Calculated properties

| formula | space group | case | theory | remark | result | measured |
|---|---|---|---|---|---|---|
| VMn3Tl3S8 | R-3m, rhombohedral | - | DFT-r2SCAN | - | cell volume per atom 21.5 A^3/atom | - |
| Sn3CuLa2 | Cm, monoclinic | - | DFT-r2SCAN | - | per-atom electron population of the occupied La(5d) states 2.3; band center ε_5d − EF of occupied La states -2.04 eV; per-atom electron population of the occupied La(4f) states 0.1; band center ε_4f − EF of occupied La states -1.53 eV; per-atom electron population of the occupied Cu(3d) states 9.7; band center ε_3d − EF of occupied Cu states -3.16 eV | - |
| P4/nmm LiOH(001) on P42/nmc HfO2(001) | - | - | r²SCAN+rVV10 with HSE06 band edges | - | barrier height for holes going from the film to the substrate -0.52 eV; barrier height for electrons going from the substrate to the film -0.64 eV | - |
| BiSb3Te6 | Cm, monoclinic | - | HSE06 with spin–orbit coupling | - | relaxation-time-normalized electrical conductivity of the undoped crystal at 300 K 0.17 ×10¹⁸ per Ω m s; relaxation-time-normalized electrical conductivity of the undoped crystal at 600 K 1.9 ×10¹⁸ per Ω m s; relaxation-time-normalized electrical conductivity of the undoped crystal at 900 K 5.0 ×10¹⁸ per Ω m s | - |
| half-Heusler PdMnTe | - | - | DFT-r2SCAN | metallic, and in good metals electrons carry most of the heat | Pugh's ratio B/G 5.10; longitudinal wave velocity 3.85 km/s; transverse speed of sound 1.52 km/s; mean sound velocity vm 1.72 km/s; Debye temp. 186 K; minimum phonon thermal conductivity 0.50 W m⁻¹ K⁻¹ | - |
| ordered Hf0.5Zr1.5N | P-3m1, trigonal | - | DFT-r2SCAN | - | density of states at the Fermi level with spin-orbit coupling 0.70 per eV per atom; E_coh (SOC) 6.74 eV per atom | - |
| Be4Po3Se | Pmn21, orthorhombic | - | HSE06+D3 | - | net spin moment 0.00 μB per atom | - |
| TaUC2 | R-3m, rhombohedral | (10-14) facet | RPBE | - | DFT (RPBE) adsorption energy for O* -1.10 eV | - |
| I4/mcm Ta2Ni(101)/P63/mmc magnesium(10-11) | - | - | r²SCAN+rVV10 | - | ideal work of separation 2.79 J/m2; shortest interatomic distance across the interface 2.58 Å; Φ(film) − Φ(substrate) 0.534 eV | - |
| Al2Ir3La5 | I213, cubic | - | DFT-r2SCAN | - | average La Bader charge 1.22 e; average Ir Bader charge -2.66 e; average Al Bader charge 0.94 e | - |
| Ta2NbGa | P4/mmm | - | DFT-r2SCAN | - | ρλ figure of merit along the worst transport axis 18.6 ×10⁻¹⁶ Ω m² | - |
| CaCrF4 | I4/mcm | - | r²SCAN+U | - | magnetisation μ0M 0.60 T | - |
| CaCuAs | P63/mmc | Mg on Cu's site, in the growth that favours it most | r²SCAN with HSE06 band edges | - | formation energy with the Fermi level at midgap 1.53 eV | - |
| Ga2CaP2 | P63/mmc, hexagonal | - | DFT-r2SCAN | - | total (electronic + ionic) dielectric constant 16.1 | - |
| TaTi2Mg | P4/mmm, tetragonal | - | DFT-r2SCAN | - | ρλ figure of merit along the worst transport axis 16.0 ×10⁻¹⁶ Ω m² | - |
| AuSiP | R3m, rhombohedral | at 600 K | DFT-r2SCAN | - | upper cut-off frequency enclosing 50% of the integrated spectral thermal conductivity κ(ω) 116 cm-1; upper cut-off frequency enclosing 90% of the integrated spectral thermal conductivity κ(ω) 219 cm-1 | - |
| calcium indium sulfide | Cccm, orthorhombic | In antisite on the Ca site | r²SCAN with HSE06 band edges | - | number of unpaired electrons per defect of charge +1 0.00; number of unpaired electrons per defect of charge 0 1; number of unpaired electrons per defect of charge -1 0.00 | - |
| TiV2SiC4 | P3m1, trigonal | - | DFT-HSE06 | - | lowest zone-center optical phonon frequency (negative if imaginary) 108.7 cm-1 | - |
| C9H11MnN9O2 | C2/c, monoclinic | - | r²SCAN+rVV10 and HSE06 | - | maximum polar-mode LO frequency ωLO 3275 cm-1 | - |
| Rh4ScY2Ge3 | P-4m2, tetragonal | - | DFT-r2SCAN | - | incompressibility 141 GPa | - |
| Sn3InCu4La2 | P-4m2, tetragonal | - | DFT-r2SCAN | - | ρλ figure of merit along the worst transport axis 28.9 ×10⁻¹⁶ Ω m² | - |
| cubic calcium difluoride | - | substitutional Zr on the Ca site, 1 in 8 | PBEsol0 | - | calculated largest Eg near the Fermi energy 7.421 eV; calculated energy gap between occupied and unoccupied states 2.336 eV; total spin moment per cell 2 Bohr magnetons; maximum spin magnetic moment on a single atom 1.397 Bohr magnetons | undoped CaF2 (Fm-3m): band gap = 12.0 eV (approximate value) |
| YIrIn4 | Pmma | - | DFT-r2SCAN | - | interband contribution to ε2 at 0.5 eV 30; interband contribution to ε2 at 0.75 eV 30; interband contribution to ε2 at 1 eV 32; interband contribution to ε2 at 1.25 eV 42; interband contribution to ε2 at 1.5 eV 40; interband contribution to ε2 at 2 eV 32 | - |
| ZrAgKF6 | P312, trigonal | - | DFT-HSE06 | - | calculated band gap Eg 5.41 eV | - |